{"formula": "Pb(OH)I", "sg": "Pnma", "xc": "r2SCAN", "CB to CB+1 separation ΔE at the CBM k-point [eV]": 0.47, "minimum energy spacing between the highest and second-highest valence bands near the band edge [eV]": 0.00, "minimum eigenvalue of the hole effective-mass tensor [m0]": 0.60, "hole effective mass in the heaviest direction [m0]": 5.48, "abs(Ev↑ − Ev↓) [eV]": 0.00, "splitting between the top two valence bands at the VBM [eV]": 0.16}